## LaAg3AuSi2 (space group Amm2, No. 38)
N12 results
remark: doubtful: the k-mesh, or the interpolation on it, may be too coarse
density of states within about 0.2 eV of the Fermi level: 0.338 states/eV per atom

## Ti2ZrNi4Sb4 (space group I-42m), +1.5% shear strain between [100] and [001]
HSE results
lowest optical phonon at the zone centre (negative if imaginary): 102.8 cm⁻¹

## Ag2In4Sn (space group Cm, No. 8)
r²SCAN results
states at the Fermi level per eV per atom of its element (Ag 4d): 0.049
states at the Fermi level per eV per atom of its element (In 5s): 0.11
states at the Fermi level per eV per atom of its element (In 5p): 0.40
states at the Fermi level per eV per atom of its element (Sn 5s): 0.080
states at the Fermi level per eV per atom of its element (Sn 5p): 0.41

## Y3Cu4Ge4 (space group Immm, No. 71), dilute Zr dopant
r²SCAN results
remark: it replaces Y
heat of solution at saturation: 0.09 eV
change of volume: -7.5 Å³ per solute atom